{"formula": "YCu2Ga3", "sg": "P6/mmm", "xc": "r²SCAN", "ΔE_hull [meV per atom]": 48, "cohesive energy of the solid [eV per atom]": 3.83, "density of states at the Fermi level [per eV per atom]": 0.25, "bare electronic specific heat coefficient γ [mJ/(mol K²)]": 3.54, "mass per unit volume [g cm⁻³]": 7.29}
{"formula": "rock-salt ScSb", "sg": "Fm-3m", "xc": "r²SCAN+rVV10, quasi-harmonic to first order, at constant pressure, with the electrons' part, if any", "Cp(300 K) from r2SCAN [J/(mol K)]": 48.2}